First-principles data

Q: What does r2SCAN give for the (100) surface of SrLaPd4 in F-43m (ending in half a plane of La over 2 Pd)?
A: The work function is 2.9 eV.

Q: What does r2SCAN give for BiAgCa2Te4 in P2/m?
A: The transverse speed of sound in a polycrystal is 1.878 km/s and the elastic Debye temperature is 197.5 K.

Task: estimate the PBEsol result for In2AlYN4 in P-42m (remark: doubtful).
Answer: mean electronic relative permittivity 7.031 and long-wavelength refractive index (mean over directions) 2.652

Task: estimate the r2SCAN and r2SCAN+rVV10 result for AgCdAlTe3 in Cm (remark: signs depend on the cell's orientation).
Answer: electrons' part of the Pockels coefficient (r11) -5.42 pm/V, electrons' part of the Pockels coefficient (r33) 3.81 pm/V, electrons' part of the Pockels coefficient (r31) 2.84 pm/V, electrons' part of the Pockels coefficient (r53) 2.88 pm/V, electrons' part of the Pockels coefficient (r21) 1.71 pm/V and electrons' part of the Pockels coefficient (r62) 1.68 pm/V

Task: estimate the r2SCAN+rVV10 result for IrY6Br10 in P-1.
Answer: site moments (Ir) -0.04 μB

Task: estimate the r2SCAN+rVV10 result for Tl3I2Cl in C2/c.
Answer: electron effective mass 0.42 m_e

Task: estimate the r2SCAN+U result for PrCu3Fe4O12 in Im-3 (remark: 4f levels left out; 4f moments left out).
Answer: gap slope with pressure -3.9 meV/GPa, computed gap slope with log volume 0.82 eV, computed least direct gap slope with log volume 1.05 eV, log moment slope with log volume 0.13 and hydrostatic bulk modulus 208 GPa

Q: What does r2SCAN give for Au6MnMg3 in P2_1/m?
A: The volume is 17 Å³/atom.

Q: What does r2SCAN+U give for NiSrF5 in P2_1/c?
A: The mean field temperature is 171 K, the Curie Weiss temperature is -177 K, the magnon bandwidth is 88 meV, the fastest magnon speed is 55 km/s and the slowest magnon speed is 0.64 km/s.

Q: What does r2SCAN+U and HSE06 give for CoCuTeO6 in Pc?
A: The largest longitudinal e is 0.25 C/m², the largest longitudinal d is 1.6 pC/N, the largest shear d is 2.8 pC/N, the size of hydrostatic d is 0.6 pC/N, the largest longitudinal g is 13.7 mV m/N and the largest thickness coupling k2 is 0.1 %.

Task: estimate the PET-OMAD-S (machine-learned potential) result for In4GaAs4Bi in R3m.
Answer: lowest optical phonon at the zone centre (negative if imaginary) 25.49 cm⁻¹

Q: What does r2SCAN give for BaSrMgWO6 in F-43m?
A: The nearest neighbours (W–O) is 1.92 Å, the nearest neighbours (Mg–O) is 2.09 Å, the nearest neighbours (Ba–O) is 2.84 Å and the nearest neighbours (Sr–O) is 2.84 Å.

Q: What does r2SCAN give for Zn2Rh2CoFeTa2 in P-4m2?
A: The unscreened plasma energy of free electrons is 3.46 eV, the lowest plasmon is 16.23 eV, the sunlight absorbed by an opaque piece is 48 %, the daylight through a 10 nm film is 19 %, the width of hyperbolic range is 0.00 eV and the mean interband ε2 from 800 to 2500 nm is 27.

Task: estimate the r2SCAN+rVV10 result for Np2CeK3Te6 in C2/m.
Answer: energy above hull 0.0 meV/atom, cohesive energy 4.17 eV/atom, density 5.58 g/cm³ and formation energy with spin-orbit coupling -1.467 eV/atom

Task: estimate the r2SCAN result for Tm2Ni2Al in Immm (remark: metallic, and in good metals electrons carry most of the heat).
Answer: bulk over shear modulus 2.44, longitudinal sound speed 4.22 km/s, transverse sound speed 2.17 km/s, mean sound speed 2.43 km/s, Debye temperature 277 K and minimum lattice thermal conductivity 0.70 W/(m K)

Q: What does r2SCAN give for Pd2Mg2Si3 in C2/m?
A: The elastic constant (C46) is -1.1 GPa.

Task: estimate the r2SCAN+U result for VNbO4 in P2_1/c.
Answer: Curie temperature 63 K, mean field temperature 118 K, Curie Weiss temperature 118 K, magnon bandwidth 62 meV, spin wave stiffness 41 meV Å² and exchange stiffness 0.49 pJ/m

Task: estimate the r2SCAN with the gap of HSE06, with independent particles result for TiHf3Sr4O12 in P-1.
Answer: film's extinction coefficient k at 193 nm 0.23 and film's refractive index n at 193 nm 2.15

Q: What does r2SCAN give for VRh6Pt in P4/mmm?
A: The permittivity at 633 nm (ε1) is -33 and the permittivity at 633 nm (ε2) is 45.

Q: What does r2SCAN+U give for the (10-11) surface of Fe2BP3O12 in P63/m (ending in O (out of FePO2) over O, FePO (out of FePO2) and O)?
A: The moment within spheres of topmost atoms (Fe) is 3.81 μB.

Task: estimate the r2SCAN result for BaPt2Ga4 in Immm (remark: metallic, and in good metals electrons carry most of the heat).
Answer: electronic thermal conductivity by Wiedemann Franz at 300 K 42 W/(m K), bulk over shear modulus 1.93, longitudinal sound speed 3.94 km/s, transverse sound speed 2.18 km/s, mean sound speed 2.43 km/s, Debye temperature 270 K and minimum lattice thermal conductivity 0.64 W/(m K)

Q: What does r2SCAN give for Sn2InMgSr in I-4m2?
A: The field gradient Vzz (Sr) is 2.58 ×10²¹ V/m², the field gradient's asymmetry (Sr) is 0.00, the quadrupole coupling size (Sr) is 19.0 MHz, the highest NQR line (Sr) is 3.17 MHz, the field gradient Vzz (Mg) is -0.27 ×10²¹ V/m² and the field gradient's asymmetry (Mg) is 0.00.

Task: estimate the r2SCAN result for LaCa2SbN in P4/mmm.
Answer: shear modulus 45.4 GPa, Young's modulus 111 GPa, Poisson ratio 0.23, density 4.89 g/cm³, hydrostatic bulk modulus 67.8 GPa and universal anisotropy index 0.14

Q: What does r2SCAN give for In2IrMg8 in Immm?
A: The colour CIELAB (L*) is 85, the colour CIELAB (a*) is -1, the colour CIELAB (b*) is -2 and the colour CIELAB (C*) is 2.

Task: estimate the r2SCAN result for Hg2Ag2BaO4 in P4/nbm.
Answer: electron Frohlich coupling 1.07, electron polaron binding 32 meV, electron polaron mass 0.40 m_e, hole Frohlich coupling 2.33, hole polaron binding 72 meV and hole polaron mass 2.4 m_e

Q: What does r2SCAN+rVV10 give for C13H11BrN2O in P-1?
A: The volume is 10 Å³/atom.

Q: What does r2SCAN give for Hg4SSe2Te in C2/m (remark: without LO-TO splitting)?
A: The highest zone-center phonon is 172 cm-1.

Task: estimate the r2SCAN result for SmYGe2 in P21/m.
Answer: volume 23 Å³/atom

Q: What does HSE06 give for AlZnON in Pca2_1?
A: The magnetic moment is 0.0 μB/atom.

Task: estimate the PBEsol result for AuMoZr2 in P4/mmm (+1.5% shear strain between [100] and [001]).
Answer: computed band gap 0.0 eV

Task: estimate the r2SCAN result for PbGe3STe3 in Cm (remark: doubtful: it relaxed to a cell whose proportions differ from the given one's by over 8%).
Answer: computed band gap 0.6 eV

Task: estimate the HSE06 result for N on the Si site in Ca5Si2N6 in C2/m (site 4i at 0.35 0 0.93) (remark: further charges may be stable).
Answer: transition level above valence band (+1/-1) 1.71 eV, transition level below conduction band (+1/-1) 2.01 eV, transition level above valence band (-1/-3) 2.58 eV and transition level below conduction band (-1/-3) 1.14 eV